CrHfNSe2 [No. 2]; r2SCAN+rVV10; V/N: 17 Å³/atom
Ni3SnN [No. 221]; r²SCAN; V/N: 12 Å³/atom
In4NPAs2 [No. 160], -1% uniaxial deformation along [1-100]; LDA; V/N: 24 Å³/atom
Ca2Pt6P [No. 12]; r²SCAN; V/N: 17 Å³/atom
ordered Mg0.25Cd0.5Zn0.25Te [No. 160], R3m atomic arrangement with 30% mixed pairs; PET-OMat-S (machine-learned potential); V/N: 34 Å³/atom
U2Mo [No. 139]; r2SCAN+rVV10; V/N: 19 Å³/atom
Cu3TeSe3Br [R3m]; r²SCAN; V/N: 23 Å³/atom
Si3O6S [No. 4]; r²SCAN; V/N: 17 Å³/atom